r²SCAN gives YIrGe in No. 62 a rigidity modulus of 71.8 GPa, a Young's modulus (Y) of 185 GPa, a Poisson's ratio (μ) of 0.29, a D_calc of 10.5 g/cm3, a hydrostatic bulk modulus of 144 GPa and a universal anisotropy of 0.36. r2SCAN+rVV10 predicts that the (010) face of La₆SnP₄ in No. 63 (terminated by 2 La, with LaSn beneath) has an outward relaxation of surface La atoms relative to the slab center of -0.17 angstrom. r2SCAN+rVV10 predicts that monoclinic InGa₃N₄(010) [wurtzite (11-20)]/cubic Si(110), fit 2 has a work of separation (WoS) of 2.49 J m-2, a smallest cross-interface atomic separation of 1.76 angstrom and an interface dipole Δ of -0.899 eV. r²SCAN predicts that LaRhPtAs₂ in No. 129 has a stiffness matrix element C11 of 193 GPa, a stiffness matrix element C12 of 100 GPa, a stiffness matrix element C13 of 116 GPa, a stiffness matrix element C33 of 199 GPa, a stiffness matrix element C44 of 61.8 GPa and a stiffness matrix element C66 of 51.9 GPa. r2SCAN+rVV10 with HSE06 band edges predicts that the cubic ZnSe₂(110)/cubic Gd₂O₃(110) interface (remark: 4f levels left out) has a VBO (film relative to the substrate) of 2.09 eV and a CBO (film relative to the substrate) of -1.65 eV. r2SCAN with HSE06 band edges gives a F_O center in CaPdP₂O₇ in No. 74 (8h site at (0, 0.06, 0.7), under the most favorable growth conditions for the defect) a defect formation energy of the +1 charge state for E_F at the valence band edge of 0.34 eV and a defect formation energy of the 0 charge state for E_F at the valence band edge of 1.54 eV. r²SCAN gives Zr₅Ir₆In in No. 71 a plasma frequency of 3.70 eV, an RMS Fermi velocity of 3.74 ×10⁵ m/s, a product of resistivity and mean free path of 16.0 ×10⁻¹⁶ Ω m², a plasma frequency along the direction where it is lowest of 2.74 eV, a maximum plasma energy ħω_p of 5.01 eV and a ρ_0λ along the best axis of 9.24 ×10⁻¹⁶ Ω m². r²SCAN gives ScTiSnN in No. 164 a rigidity modulus of 86.1 GPa, a Young's modulus (Y) of 212 GPa, a Poisson's ratio (μ) of 0.23, a D_calc of 5.98 g/cm3, a hydrostatic bulk modulus of 132 GPa and a universal anisotropy of 0.03. r²SCAN gives a V_Ca× center in Ca₃MoO₆ in No. 148 (Ca-rich limit) a total magnetic moment change ΔM of 0.0 μ_B. r2SCAN+rVV10 with HSE06 band edges gives N on Te's site in Ag2HgSnTe2S2 in C2 (in the growth that favours it most) a defect formation energy of the +1 charge state for E_F at the valence band edge of 4.09 eV, a defect formation energy of the 0 charge state for E_F at the valence band edge of 3.84 eV and a defect formation energy of the -1 charge state for E_F at the valence band edge of 3.94 eV. HSE06+BSE predicts that RbPtO₆I in No. 149 has an E_opt (first bright exciton) of 3.234 eV. r2SCAN+U+rVV10 predicts that Cs₂VBr₄F₂ in No. 12 has an electric field gradient (EFG) V_zz at cesium nuclei of 4.77 ×10²¹ V/m², an EFG asymmetry (Cs) of 0.58, an unsigned quadrupole coupling constant (QCC) of Cs of 0.396 MHz, a highest zero-field quadrupole resonance frequency of the Cs nuclei of 0.082 MHz, an electric field gradient (EFG) V_zz at vanadium nuclei of -1.51 ×10²¹ V/m² and an EFG asymmetry (V) of 0.01.